Simulation summary

Calculations on BBaO₃Rb [C2/m] with r2SCAN yield a formation enthalpy of -2.6 eV per atom.

Calculations on GaHfInS₅ [R3m] with r2SCAN+rVV10 yield a net magnetization of 0.0 μB per atom.